Calculated properties

r2SCAN gives orthorhombic scandium zirconium germanide Sc5Zr5Ge6 (space group Amm2, no. 38) a plasma energy of 1.73 eV, an rms Fermi velocity ⟨v_F²⟩^(1/2) of 2.50 ×10⁵ m/s, a λ × ρ0 of 42.3 ×10⁻¹⁶ Ω m², an ωp,min of 1.70 eV, a largest principal value of ωp of 1.77 eV and a ρλ product along the best axis of 36.4 ×10⁻¹⁶ Ω m².